compound; symmetry; functional; copper 3d occupation number per atom; normalized first moment of the occupied Cu 3d projected density of states about EF [eV]
Mg₃Cu₂; P4/mbm, No. 127; DFT (r2SCAN); 9.9; -3.21